Computed values

Task: estimate the HSE06 + spin-orbit coupling result for electrons as charge carriers in rhombohedral magnesium monosulfide (MgS) [No. 160].
Answer: Seebeck coefficient (1e+18 cm⁻³ doping, 900 K) -469 μV/K, Seebeck coefficient (1e+19 cm⁻³ doping, 900 K) -274 μV/K and Seebeck coefficient (1e+20 cm⁻³ doping, 900 K) -110 μV/K

Task: estimate the r2SCAN + spin-orbit coupling result for holes in Ba2P7Br [P21/m].
Answer: Seebeck coefficient (1e+18 cm⁻³ doping, 900 K) 689 μV/K, Seebeck coefficient (1e+19 cm⁻³ doping, 900 K) 491 μV/K, Seebeck coefficient (1e+20 cm⁻³ doping, 900 K) 294 μV/K and Seebeck coefficient (1e+21 cm⁻³ doping, 900 K) 105 μV/K

Q: What does r2SCAN + spin-orbit coupling give for holes in La2BiN [P4/nmm] (remark: The undoped crystal's own electrons and holes change the coefficient by 10 μV/K or more up to 10²⁰ per cm³ at 300 K, up to 10²⁰ at 600 K and up to 10²¹ at 900 K, and the second set's often at heavier doping and lower temperature too. Those values, of which some even have their sign reversed, hang on the overlap, and on giving electrons and holes the same relaxation time. r2SCAN can close a real gap)?
A: The Seebeck coefficient (1e+18 cm⁻³ doping, 900 K) is 1 μV/K, the Seebeck coefficient (1e+19 cm⁻³ doping, 900 K) is 3 μV/K, the Seebeck coefficient (1e+20 cm⁻³ doping, 900 K) is 22 μV/K and the Seebeck coefficient (1e+21 cm⁻³ doping, 900 K) is 92 μV/K.

Q: What does HSE06 + spin-orbit coupling give for hole transport in orthorhombic Na2UTeO7 [No. 40] (remark: The holes are so heavy that they may hop rather than move in bands, which the calculation assumes)?
A: The Seebeck coefficient (1e+18 cm⁻³ doping, 900 K) is 810 μV/K, the Seebeck coefficient (1e+19 cm⁻³ doping, 900 K) is 612 μV/K, the Seebeck coefficient (1e+20 cm⁻³ doping, 900 K) is 413 μV/K and the Seebeck coefficient (1e+21 cm⁻³ doping, 900 K) is 212 μV/K.

Task: estimate the r2SCAN + spin-orbit coupling result for holes in SrMgZnF6 [P-31c] (remark: The holes are so heavy that they may hop rather than move in bands, which the calculation assumes).
Answer: Seebeck coefficient (1e+18 cm⁻³ doping, 900 K) 899 μV/K, Seebeck coefficient (1e+19 cm⁻³ doping, 900 K) 700 μV/K, Seebeck coefficient (1e+20 cm⁻³ doping, 900 K) 502 μV/K and Seebeck coefficient (1e+21 cm⁻³ doping, 900 K) 302 μV/K

Q: What does r2SCAN + spin-orbit coupling give for electrons as charge carriers in hexagonal tricopper phosphide (remark: The undoped crystal's own electrons and holes change the coefficient by 10 μV/K or more up to 10²⁰ per cm³ at 300 K, up to 10²¹ at 600 K and up to 10²¹ at 900 K, and the second set's often at heavier doping and lower temperature too. Those values, of which some even have their sign reversed, hang on the overlap, and on giving electrons and holes the same relaxation time. r2SCAN can close a real gap)?
A: The Seebeck coefficient (1e+18 cm⁻³ doping, 900 K) is 33 μV/K, the Seebeck coefficient (1e+19 cm⁻³ doping, 900 K) is 32 μV/K, the Seebeck coefficient (1e+20 cm⁻³ doping, 900 K) is 28 μV/K and the Seebeck coefficient (1e+21 cm⁻³ doping, 900 K) is -35 μV/K.

Q: What does r2SCAN + spin-orbit coupling give for hole transport in tetragonal AuInTe2 (gold indium telluride) [No. 121]?
A: The Seebeck coefficient (1e+18 cm⁻³ doping, 900 K) is 737 μV/K, the Seebeck coefficient (1e+19 cm⁻³ doping, 900 K) is 544 μV/K, the Seebeck coefficient (1e+20 cm⁻³ doping, 900 K) is 346 μV/K and the Seebeck coefficient (1e+21 cm⁻³ doping, 900 K) is 156 μV/K.

Q: What does HSE06 + spin-orbit coupling give for electrons in Cs4Sb2O5 [Cm]?
A: The Seebeck coefficient (1e+18 cm⁻³ doping, 900 K) is -756 μV/K, the Seebeck coefficient (1e+19 cm⁻³ doping, 900 K) is -558 μV/K, the Seebeck coefficient (1e+20 cm⁻³ doping, 900 K) is -360 μV/K and the Seebeck coefficient (1e+21 cm⁻³ doping, 900 K) is -169 μV/K.

Task: estimate the HSE06 + spin-orbit coupling result for electrons as charge carriers in calcite-type scandium orthoborate.
Answer: Seebeck coefficient (1e+18 cm⁻³ doping, 900 K) -779 μV/K, Seebeck coefficient (1e+19 cm⁻³ doping, 900 K) -581 μV/K, Seebeck coefficient (1e+20 cm⁻³ doping, 900 K) -384 μV/K and Seebeck coefficient (1e+21 cm⁻³ doping, 900 K) -196 μV/K

Task: estimate the HSE06 + spin-orbit coupling result for holes in ZnSiSb2 [I-42d].
Answer: Seebeck coefficient (1e+18 cm⁻³ doping, 900 K) 538 μV/K, Seebeck coefficient (1e+19 cm⁻³ doping, 900 K) 363 μV/K, Seebeck coefficient (1e+20 cm⁻³ doping, 900 K) 187 μV/K and Seebeck coefficient (1e+21 cm⁻³ doping, 900 K) 79 μV/K

Task: estimate the r2SCAN + spin-orbit coupling result for hole transport in monoclinic Al10Si2O19 [No. 6] (remark: The holes are so heavy that they may hop rather than move in bands, which the calculation assumes).
Answer: Seebeck coefficient (1e+18 cm⁻³ doping, 900 K) 805 μV/K, Seebeck coefficient (1e+19 cm⁻³ doping, 900 K) 607 μV/K, Seebeck coefficient (1e+20 cm⁻³ doping, 900 K) 408 μV/K and Seebeck coefficient (1e+21 cm⁻³ doping, 900 K) 200 μV/K

Task: estimate the r2SCAN + spin-orbit coupling result for hole transport in trigonal bismuth(III) iodide (BiI3) [No. 162] (remark: The undoped crystal's own electrons and holes change the coefficient by 10 μV/K or more up to 10¹⁸ per cm³ at 900 K, and the second set's often at heavier doping and lower temperature too. Those values hang on the gap, and on giving electrons and holes the same relaxation time. r2SCAN usually makes a gap too narrow. HSE06 gives these bands a gap of 1.53 eV).
Answer: Seebeck coefficient (1e+18 cm⁻³ doping, 900 K) 752 μV/K, Seebeck coefficient (1e+19 cm⁻³ doping, 900 K) 582 μV/K, Seebeck coefficient (1e+20 cm⁻³ doping, 900 K) 384 μV/K and Seebeck coefficient (1e+21 cm⁻³ doping, 900 K) 192 μV/K

Task: estimate the r2SCAN + spin-orbit coupling result for electrons as charge carriers in orthorhombic potassium metaniobate.
Answer: Seebeck coefficient (1e+18 cm⁻³ doping, 900 K) -663 μV/K, Seebeck coefficient (1e+19 cm⁻³ doping, 900 K) -467 μV/K, Seebeck coefficient (1e+20 cm⁻³ doping, 900 K) -285 μV/K and Seebeck coefficient (1e+21 cm⁻³ doping, 900 K) -154 μV/K

Task: estimate the HSE06 + spin-orbit coupling result for hole transport in orthorhombic intermetallic Rb3Au7 [No. 65].
Answer: Seebeck coefficient (1e+18 cm⁻³ doping, 900 K) -2 μV/K, Seebeck coefficient (1e+19 cm⁻³ doping, 900 K) -2 μV/K, Seebeck coefficient (1e+20 cm⁻³ doping, 900 K) -2 μV/K and Seebeck coefficient (1e+21 cm⁻³ doping, 900 K) 2 μV/K

Q: What does r2SCAN + spin-orbit coupling give for electrons as charge carriers in monoclinic distrontium divanadate (Sr2V2O7) [No. 12]?
A: The Seebeck coefficient (1e+18 cm⁻³ doping, 900 K) is -840 μV/K, the Seebeck coefficient (1e+19 cm⁻³ doping, 900 K) is -642 μV/K, the Seebeck coefficient (1e+20 cm⁻³ doping, 900 K) is -443 μV/K and the Seebeck coefficient (1e+21 cm⁻³ doping, 900 K) is -244 μV/K.

Task: estimate the HSE06 + spin-orbit coupling result for electrons as charge carriers in tetragonal Ba2Bi2O5 (barium bismuth oxide) [No. 123].
Answer: Seebeck coefficient (1e+18 cm⁻³ doping, 900 K) -39 μV/K, Seebeck coefficient (1e+19 cm⁻³ doping, 900 K) -42 μV/K, Seebeck coefficient (1e+20 cm⁻³ doping, 900 K) -70 μV/K and Seebeck coefficient (1e+21 cm⁻³ doping, 900 K) -57 μV/K